{"formula": "MnNb7S4", "sg": "P4mm", "case": "double counting: fixed, bands: pbesol, kelvin: 600", "xc": "PBEsol+DMFT at 600 K with a fixed double counting", "spectral weight on magnetic ions normalised to the total at the poorer edge of the DMFT energy gap, assigned 0 if there is no gap or a broad band sets it [%]": 0.00}
{"formula": "SrMnN2", "sg": "I-42d, No. 122", "case": "double counting: following, bands: r2scan, kelvin: 600", "xc": "r2SCAN+DMFT at 600 K", "spectral weight on magnetic ions normalised to the total at the poorer edge of the DMFT energy gap, assigned 0 if there is no gap or a broad band sets it [%]": 0.00}